DFT results

TiBi$_2$O$_5$ (space group Cmc2$_1$, no. 36) by Meep, on r²SCAN+rVV10 with the gap of HSE06 → metalens zone efficiency at 633 nm 44.9 %